PBEsol run on manganous sulfide (MnS) (space group P6_3/mmc) (remark: not the ground state) finished: ρ = 5.838 g cm⁻³, average nearest-neighbor distance = 2.318 angstrom, unit-cell parameter a = 3.168 angstrom, unit-cell parameter c = 5.694 angstrom, S-site bond length averaged over the 6 nearest neighbours = 2.318 angstrom; vs experimental value: MnS (Fm-3m): density 3990 kg/m³ (298 K)
r2SCAN run on Th2Fe17H3 (space group R-3m) finished: ρ = 8.63 g cm⁻³
r2SCAN+rVV10 run on NdSBr (space group P2_1/c) finished: ρ = 5.06 g cm⁻³, energy above the convex hull of competing phases = -4 meV atom⁻¹; vs experimental value: density 5.1 g/cm³ (monoclinic, X-ray density)
r2SCAN run on Sr3Tm2Si5 (space group Cmcm) finished: ρ = 5.02 g cm⁻³, energy above the convex hull of competing phases = 98 meV atom⁻¹, DOS at E_F = 0.41 per eV per atom
r2SCAN+U run on ferrous orthotitanate (Fe2TiO4) (space group C2/c) finished: ρ = 4.74 g cm⁻³; vs experimental value: Fe2TiO4 (ulvöspinel, Fd-3m): density 4.8 g/cm³
r2SCAN run on CuGeTe (space group Pmn2_1) finished: ρ = 6.893 g cm⁻³, average nearest-neighbor distance = 2.557 angstrom, unit-cell parameter a = 3.969 angstrom, b lattice parameter = 5.031 angstrom, unit-cell parameter c = 6.365 angstrom, Cu-site bond length averaged over the 6 nearest neighbours = 2.587 angstrom
r2SCAN run on Li3Pd2CuH9 (space group P4/mmm) finished: ρ = 4.16 g cm⁻³, energy above the convex hull of competing phases = 40 meV atom⁻¹, cohesion energy = 2.75 eV per atom, DOS at E_F = 0.09 per eV per atom
r2SCAN+rVV10 run on Al-Ba-Sr-O-N glass (cation ratio Al:Ba:Sr = 76:12:12, N/(N+O) = 0.31) (remark: a learned potential made the glass) finished: mass density = 3.69 g cm⁻³
r2SCAN run on Co–Sc–B–P glass (61 at.% Co, 6 at.% Sc, 23 at.% B and 10 at.% P) (remark: a learned potential made the glass) finished: mass density = 7.235 g cm⁻³, formation energy per atom = -0.194 eV per atom
r2SCAN+rVV10 run on Li2Sr5Ca10Si4S18 (space group P3m1) finished: ρ = 2.82 g cm⁻³, energy above the convex hull of competing phases = 52 meV atom⁻¹, cohesion energy = 4.87 eV per atom
r2SCAN run on ScAlF6 (space group P312) finished: ρ = 3.35 g cm⁻³, energy above the convex hull of competing phases = 27 meV atom⁻¹, cohesion energy = 5.65 eV per atom
r2SCAN run on V3In (space group P4/mmm) finished: ρ = 7.334 g cm⁻³, average nearest-neighbor distance = 2.630 angstrom, unit-cell parameter a = 3.123 angstrom, unit-cell parameter c = 6.212 angstrom, average first-shell bond length around the V site = 2.737 angstrom
r2SCAN run on Zn3In2O4 (space group I-4m2) finished: ρ = 5.80 g cm⁻³, energy above the convex hull of competing phases = 98 meV atom⁻¹, cohesion energy = 3.62 eV per atom, DOS at E_F = 0.09 per eV per atom
r2SCAN+rVV10 run on PbLu2Te4 (space group P2/m) finished: ρ = 7.43 g cm⁻³, energy above the convex hull of competing phases = 37 meV atom⁻¹, cohesion energy = 4.40 eV per atom
PBEsol run on FrRuCl2F4 (space group P-1) (remark: not the ground state; doubtful) finished: ρ = 4.373 g cm⁻³, b lattice parameter = 6.036 angstrom
r2SCAN+rVV10 run on rock-salt strontium monosulfide (space group Fm-3m) finished: ρ = 3.65 g cm⁻³, energy above the convex hull of competing phases = -387 meV atom⁻¹, cohesion energy = 5.00 eV per atom; vs experimental value: density 3.7 g/cm³ (cubic, 288 K), cohesive energy 4.65 eV per atom (from formation heats)
r2SCAN run on antiperovskite Mn3CuN (space group Pm-3m) finished: ρ = 6.60 g cm⁻³, energy above the convex hull of competing phases = 24 meV atom⁻¹, cohesion energy = 4.00 eV per atom, DOS at E_F = 0.29 per eV per atom
r2SCAN run on Sr2Ca8Mg (space group C2/m) finished: ρ = 1.82 g cm⁻³
r2SCAN run on Hf3Zn5 (space group Cmcm) finished: ρ = 10.68 g cm⁻³, energy above the convex hull of competing phases = 34 meV atom⁻¹, cohesion energy = 3.57 eV per atom, DOS at E_F = 0.51 per eV per atom
r2SCAN run on MgTi2N (space group C2/m) finished: ρ = 3.812 g cm⁻³, average nearest-neighbor distance = 2.304 angstrom, unit-cell parameter a = 5.216 angstrom, b lattice parameter = 3.079 angstrom, unit-cell parameter c = 7.583 angstrom, cell angle beta (conventional cell) = 106.5 °
r2SCAN run on Ba4GaON3 (space group Pbca) finished: ρ = 5.87 g cm⁻³
r2SCAN run on zirconium(III) nitride (ZrN) (space group P6_3/mmc) finished: ρ = 7.12 g cm⁻³, energy above the convex hull of competing phases = 141 meV atom⁻¹, cohesion energy = 7.05 eV per atom, DOS at E_F = 0.20 per eV per atom; vs experimental value: ZrN (NaCl type, Fm-3m): cohesive energy 7.48 eV per atom; ZrN (phase not stated): density 7.09 g/cm³ (cubic)
r2SCAN run on Nb2Mo2N3 (space group I4/mmm) finished: ρ = 8.77 g cm⁻³, energy above the convex hull of competing phases = 160 meV atom⁻¹, cohesion energy = 6.26 eV per atom, DOS at E_F = 0.60 per eV per atom
MS2 run on Mg2Pd3In3 (space group P6_3/mcm) finished: ρ = 8.11 g cm⁻³, DOS at E_F = 0.22 per eV per atom